Computed values

## CuCrGeS4 (Imma)
r2SCAN meta-GGA results
root-mean-square displacement of germanium atoms along a at 298 K: 0.091 Å
u_rms(Ge) along b at 298 K: 0.079 Å
r.m.s. amplitude of thermal vibration of Ge along the c-axis at T = 298 K: 0.077 Å
root-mean-square displacement of sulfur atoms along a at 298 K: 0.076 Å
u_rms(S) along b at 298 K: 0.076 Å
r.m.s. amplitude of thermal vibration of S along the c-axis at T = 298 K: 0.075 Å

## Ba₂ScIr₂O₂ (#139)
r2SCAN meta-GGA results
bulk modulus B_0: 84 GPa

## Nb₄AsP₃ (#5), +1.5% biaxial strain in the (001) plane, other dimensions held
PET-OMat-S (machine-learned potential) results
lowest zone-centre optic mode frequency (negative when imaginary): 140.6 1/cm

## PrZn (Pm-3m)
r2SCAN meta-GGA results
Pr 5d projected DOS at the Fermi level (states/eV per Pr atom): 1.68
Zn 3d projected DOS at the Fermi level (states/eV per Zn atom): 0.019

## LaYPdAu (#38)
r2SCAN meta-GGA results
La-site V_zz: -6.39 ×10²¹ V/m²
absolute value of eQV_zz/h at the lanthanum nucleus: 31.8 MHz
maximum lanthanum nuclear quadrupole resonance (NQR) frequency: 6.77 MHz
Y-site V_zz: 1.05 ×10²¹ V/m²
Y quadrupolar asymmetry parameter η_Q: 0.30

## Sc₆NiSb₂ (#189)
r2SCAN meta-GGA results
bare intraband plasma frequency ħω_p: 2.23 eV
smallest principal Drude plasma energy ħω_p: 1.50 eV
lowest plasmon energy ħω_pl: 14.80 eV
solar absorptance of an opaque sample: 52 %
fraction of daylight transmitted by a 10-nm-thick film: 35 %
width of the hyperbolic region: 0.00 eV

## Ba₂Zn₃As₂O₂ (#139)
r2SCAN + SOC results
remark: The undoped crystal's own electrons and holes change the coefficient by 10 μV/K or more up to 10¹⁸ per cm³ at 600 K and up to 10¹⁹ at 900 K, and the second set's often at heavier doping and lower temperature too. Those values, of which some even have their sign reversed, hang on the gap, and on giving electrons and holes the same relaxation time. r2SCAN usually makes a gap too narrow. HSE06 gives these bands a gap of 0.96 eV
conductivity-to-relaxation-time ratio (undoped, a direction, 300 K): 4.7e-05 ×10¹⁸ per Ω m s
conductivity-to-relaxation-time ratio (undoped, a direction, 600 K): 0.031 ×10¹⁸ per Ω m s
conductivity-to-relaxation-time ratio (undoped, a direction, 900 K): 0.36 ×10¹⁸ per Ω m s
undoped electrical conductivity over relaxation time along the c axis at room temperature: 6.6e-06 ×10¹⁸ per Ω m s
undoped electrical conductivity over relaxation time along the c axis at 600 K: 0.0049 ×10¹⁸ per Ω m s
undoped electrical conductivity over relaxation time along the c axis at 900 K: 0.059 ×10¹⁸ per Ω m s

## HfAg (P4/nmm)
r2SCAN meta-GGA results
room-temperature resistivity: 17.0 μΩ-cm

## Mg2Si2PSbAs2 (C2), +3% biaxial strain in the (001) plane, other dimensions held
r2SCAN meta-GGA results
average nearest-neighbor distance ⟨d_NN⟩: 2.440 Å
shortest P–X distance (X in the first shell): 2.309 Å
longest center-to-vertex distance in the P coordination polyhedron: 2.591 Å

## PbCo2(HPO3)3 (Cm)
r2SCAN+U results
magnitude of the spin contribution to the cobalt magnetic moment in the presence of SOC: 2.63 μB

## Hg₂NiTeO₆ (#148), neutral Te-on-Hg antisite defect, 40-atom cell, from the pure elements
BEEF-vdW results
remark: not the ground state; doubtful: it includes the strain energy of another functional's geometry
formation energy: -0.09 eV

## CaLaPH2 (Cmcm)
r2SCAN meta-GGA results
electron effective mass m_n* (density of states): 0.67 mₑ
CB effective density of states at room temperature: 1.4e+19 per cm³
gap to the next-higher conduction band: 0.20 eV
m_h*: 0.32 mₑ
hole DOS effective mass: 0.44 mₑ
300 K effective density of valence-band states N_V: 7.4e+18 per cm³

## Gd₃AlS₆ (#36)
r2SCAN meta-GGA results
Curie–Weiss temperature: -6.2 K

## Sr₂Pd₃ (#71)
r2SCAN meta-GGA results
density of states within about 0.2 eV of the Fermi energy: 0.338 states/eV per atom
G_VRH: 25.01 GPa
VRH-averaged elastic modulus E: 66.75 GPa
Voigt-Reuss-Hill Poisson ratio ν_VRH: 0.335
longitudinal sound speed in the polycrystalline material: 3.781 km/s
aggregate shear-wave velocity V_S: 1.886 km/s

## Fm-3m KI(100) on I4/mmm KAgO(211)
r2SCAN+rVV10 results
interface separation energy: 0.193 J/m^2
shortest film–substrate distance: 2.53 Å
potential step due to the interface dipole: 0.786 eV

## Rb₂CaUS₄ (#10)
r2SCAN+rVV10 shifted to the HSE06 gap results
computed onset–gap separation (E_onset − E_gap): 0.33 eV
direct absorption onset at α = 10 μm⁻¹: 3.31 eV
direct optical absorption coefficient α at λ = 589 nm: 0.00 per μm
ideal solar cell efficiency for a 0.5 μm thick absorber with direct absorption only: 5.2 %

## tetragonal Mg₂NF(001)/orthorhombic CsPbBr₃(010) interface
r2SCAN+rVV10 with HSE06 band edges results
barrier height for holes going from Mg₂NF to CsPbBr₃: 0.215 eV
barrier height for electrons going from CsPbBr₃ to Mg₂NF: 2.22 eV

## Mg₈Ir₂Au (#12), (010) face, terminated by Mg₈Ir₂Au over Mg₈Ir₂Au
r2SCAN meta-GGA results
half the trace of the surface stress tensor (tensile positive): 0.7 N/m

## CaZnSn (#186)
r2SCAN meta-GGA results
D_calc: 5.26 g/cm³
E_hull (compound itself excluded from the hull): -56 meV per atom
atomization energy per atom: 2.85 eV per atom
total density of states (TDOS) at E_F: 0.08 per eV per atom

## BaMo₂O₅ (#12)
r2SCAN meta-GGA results
heat of formation: -2.41 eV per atom

## Ag₄Ga₄Se₃S₅ (#1)
DFT (PBEsol) results
average electron effective mass: 0.11 mₑ

## Na₄PaU₃N₈ (#166)
r2SCAN meta-GGA results
U 5f orbital occupancy per atom: 2.7
band center ε_5f − E_VBM of occupied U states: -1.61 eV
N 2p orbital occupancy per atom: 3.9
band center ε_2p − E_VBM of occupied N states: -2.97 eV

## hafnium diarsenide (HfAs₂) (#62)
r2SCAN meta-GGA results
computed energy gap including spin-orbit interaction: 0.00 eV

## Zr₃N (#182)
DFT (PBEsol) results
C44: 64.06 GPa
Voigt-Reuss-Hill Poisson ratio ν_VRH: 0.307
longitudinal sound speed in the polycrystalline material: 5.808 km/s
aggregate shear-wave velocity V_S: 3.065 km/s
Debye temperature (elastic): 391.1 K

## CdTiBr₆ (#148)
r2SCAN meta-GGA results
volume: 28.3 Å³ per atom

## GaPSeS₃ (#1)
r2SCAN meta-GGA results
average electron effective mass: 0.97 mₑ

## cubic ZnTe(110)/tetragonal CdZnTe₂(112) [zincblende (110)] stack
r2SCAN+rVV10 results
interface separation work (W_sep): 0.83 J/m^2
shortest cross-interface distance d_min: 2.64 Å
interface dipole barrier: 0.02 eV

## cesium tetrachloroplatinate(II) (Cs₂PtCl₄) (#123)
r2SCAN+rVV10 shifted to the HSE06 gap results
static index of refraction (electronic only): 1.70
high-frequency relative permittivity: 2.89
real refractive index (589 nm): 1.73
zero-frequency electronic birefringence Δn(0): 0.120
birefringence at 589 nm: 0.131
Abbe number: 36

## Na₂HgO₂ (#139), Na monovacancy
r2SCAN with HSE06 band edges results
remark: further charges may be stable
number of unpaired electrons (q = 0): 1
number of unpaired electrons (q = -1): 0.00

## Cs₂TlF₆ (#225)
r2SCAN meta-GGA results
volume: 21.4 Å³ per atom

## bismuth tungsten oxide (Bi₂WO₆) (#12), mobile electrons
HSE06 + SOC results
max. power factor/τ (T = 300 K): 12 ×10¹⁰ W/(m K² s)
max. power factor/τ (T = 600 K): 19 ×10¹⁰ W/(m K² s)
max. power factor/τ (T = 900 K): 26 ×10¹⁰ W/(m K² s)

## vanadium tetraphosphide (VP₄) (#15)
r2SCAN meta-GGA results
resistivity–mean free path product along the worst axis: 53.0 ×10⁻¹⁶ Ω m²
spin polarization P of the electric current: 7 %